DFT results

FeMnP2 (Pmc21)
functional: r²SCAN
density: 6.06 g/cm³
energy above the convex hull of competing phases: 4 meV atom⁻¹
atomisation energy per atom: 4.17 eV atom⁻¹
Fermi-level density of states: 0.32 per eV per atom

N5Nb4 (I4/m)
functional: r2SCAN+rVV10
density: 7.28 g/cm³
energy above the convex hull of competing phases: 28 meV atom⁻¹
atomisation energy per atom: 6.96 eV atom⁻¹
Fermi-level density of states: 0.19 per eV per atom

melt-quenched amorphous 42.9Al2O3·31.4SiO2·25.7TiO2
functional: r2SCAN+rVV10
remark: a learned potential made the glass
density: 3.05 g/cm³

LiN5Zr4 (I4/m)
functional: r²SCAN
density: 6.28 g/cm³
energy above the convex hull of competing phases: -6 meV atom⁻¹
atomisation energy per atom: 6.64 eV atom⁻¹
Fermi-level density of states: 0.21 per eV per atom

B18C3Tm (Imma)
functional: r²SCAN
density: 4.02 g/cm³
energy above the convex hull of competing phases: -27 meV atom⁻¹

Au2In2Mg (Pmmn)
functional: r²SCAN
density: 10.15 g/cm³
energy above the convex hull of competing phases: 20 meV atom⁻¹
atomisation energy per atom: 3.07 eV atom⁻¹
Fermi-level density of states: 0.27 per eV per atom

NbOs8Ta (P4/m)
functional: r²SCAN
density: 20.10 g/cm³
energy above the convex hull of competing phases: 121 meV atom⁻¹
atomisation energy per atom: 7.88 eV atom⁻¹
Fermi-level density of states: 0.78 per eV per atom

Ag2F8Ge (C2/m)
functional: r2SCAN+rVV10
density: 5.18 g/cm³